Calculated properties

compound  space group  system  method  remark  result  measured
monoclinic Sn2InNaSe2S4  C2/m, #12  -  r²SCAN+rVV10  -  magnetic moment 0.0 μB/atom  -
trigonal Hf2ZrS2Se4  P3m1, #156  -  rVV10  -  ΔEf -1.4 eV per atom  -
hexagonal InSrAsO  P6_3mc, #186  -  HSE06 + SOC  -  undoped electrical conductivity over relaxation time at 900 K 0.00015 ×10¹⁸ per Ω m s  -
trigonal Ge2As2Se5  P-3m1, #164  n-type carriers  HSE06 + SOC  -  peak thermoelectric power factor per relaxation time at 900 K 90 ×10¹⁰ W/(m K² s)  -
orthorhombic LaSbSe  Imm2, #44  -  r²SCAN+rVV10  -  ⟨V_Bader⟩(La) 21.8 Å3; ⟨V_Bader⟩(Sb) 30.4 Å3; ⟨V_Bader⟩(Se) 31.6 Å3  -
GaZr7Mo8O32  C2  -  r²SCAN+U  -  shear modulus G 111 GPa; Young's modulus E 290 GPa  -
β-Si3N4  -  germanium–titanium complex (Ge_Si–Ti_Si)  HSE  -  (0/-) acceptor level above the valence band 3.62 eV; (0/-) acceptor level below the conduction band 2.16 eV  -
tetragonal Nb5Ge3  -  -  r²SCAN  -  electron-phonon coupling strength 0.43; partial λ of the lowest three phonon branches relative to λ_tot 7 %; critical temperature for superconductivity 0.59 K; anisotropic superconducting transition temperature 0.60 K; Tc^McMillan 0.66 K; Allen-Dynes superconducting critical temperature 0.67 K  superconducting temperature = 1.02 K
rhombohedral SrBa2TeO6  R-3, #148  nitrogen-for-oxygen substitution (N_O), at the allowed chemical potentials that minimize its formation energy  r²SCAN with HSE06 band edges  further charges may be stable  energy of defect formation with the Fermi level at the gap centre 3.48 eV  -
RhNi4Al5  P4/mmm  -  LAK  -  DOS within ~0.2 eV of EF 0.398 states/eV per atom  -
Tl(0001) on Sc2O3(110) (bixbyite structure)  -  -  r²SCAN+rVV10  this method failed a lab check: a work of adhesion's change between two substrates  ideal work of separation (W_sep) 0.61 J/m^2; adhesion work (no more than twice the surface energy of the metal) 0.61 J/m^2; angle of contact 73 degrees  -
CaAl2(NH2)8  Pc  -  r²SCAN+rVV10 shifted to the HSE06 gap  -  refractive index at 589 nm for light polarized along b 1.61; real part of the refractive index at 589 nm with the electric field 35° off the a axis 1.63; principal refractive index at 589 nm (axis inclined 36° to c) 1.64  -
Mg2Si3O8  C2/m  (110) surface, 14.2 Å film  HSE  -  surface ionization potential (IP) 8.5 eV  -
orthorhombic Pt3Ta2Se8  Pbam, #55  platinum monovacancy (V_Pt), Wyckoff 2a (0, 0, 0), at the chemical potential limit that most favors the defect  r²SCAN with HSE06 band edges  further charges may be stable  formation energy E_f of the defect with charge -1 for a Fermi level at the top of the valence band 1.73 eV; formation energy E_f of the defect with charge -2 for a Fermi level at the top of the valence band 2.66 eV  -
tetragonal ZnRh4Zr5  P4/mmm, #123  -  r²SCAN  -  electric field gradient (EFG) Vzz at zinc nuclei 2.19 ×10²¹ V/m²; Zn-site field-gradient asymmetry parameter 0.00; magnitude of e²qQ/h at the Zn site 6.47 MHz; position of the highest-frequency peak in the zinc NQR spectrum 1.94 MHz  -
UOTe  P4/nmm  -  r²SCAN  -  electric field gradient (EFG) Vzz at oxygen nuclei -0.09 ×10²¹ V/m²; O-site field-gradient asymmetry parameter 0.00; magnitude of e²qQ/h at the O site 0.053 MHz; position of the highest-frequency peak in the oxygen NQR spectrum 0.016 MHz; electric field gradient (EFG) Vzz at tellurium nuclei -4.39 ×10²¹ V/m²; Te-site field-gradient asymmetry parameter 0.00  -
Ti2Pt3Si4  Cmce  -  r²SCAN  -  Pt–Si nearest-neighbor distance 2.39 angstrom; Ti–Si nearest-neighbor distance 2.78 angstrom  -
orthorhombic AlLiKRbAs2  Cmce, #64  -  HSE06+D3  -  mean atomic volume 24 A^3/atom  -
wurtzite GaN  -  barium-for-gallium substitution (Ba_Ga)  HSE  further charges may be stable  ZPL (e⁻ capture at q = 0) 1.97 eV; structural relaxation energy after a defect of charge 0 captures an electron 0.65 eV; avg. phonon energy (e⁻ capture at q = 0) 52 meV; lower bound on the Huang–Rhys factor S for electron capture in charge state 0 12.6; classical barrier for nonradiative electron capture in the 0 charge state 0.67 eV; photoluminescence peak energy for radiative recombination of a conduction-band electron with the defect in charge state 0 1.32 eV  -
monoclinic YCN2F  P2_1/m, #11  calculated at 300 K  r²SCAN  -  50% quantile of the κL-weighted phonon frequency distribution 78 cm⁻¹; 90% quantile of the κL-weighted phonon frequency distribution 210 cm⁻¹  -
tetragonal AlZn2AgSe4  I-42m, #121  -  r²SCAN shifted to the HSE06 gap  -  n∞ 2.46; optical dielectric constant 6.03; RI at 589 nm 2.65; zero-frequency electronic birefringence Δn(0) 0.017; 589 nm birefringence 0.009; direct optical absorption onset E_onset at 1 μm⁻¹ 2.32 eV  -
cubic Ba3NaSi23  Pm-3n, #223  -  r²SCAN  -  B0 84 GPa  -
LiNbO3-type ZnSnO3  R3c  Zn vacancy  HSE  further charges may be stable  (3+/2+) triple donor level below the conduction band 2.45 eV; (+/0) donor level above the valence band 1.11 eV; (+/0) donor level below the conduction band 2.03 eV  -
orthorhombic C3H20N4O10  Fmm2, #42  external pressure of 4 GPa  r²SCAN+D3(BJ)  -  lowest q = 0 optical phonon frequency ν_opt (minus sign if imaginary) 66.55 cm⁻¹  -